Simulation summary

Calculations on wurtz-stannite AgCd2GaS4 with vdW-DF-cx yield a volume of the conventional unit cell of 369.3 Å³ and a number of atoms in the cell of 16.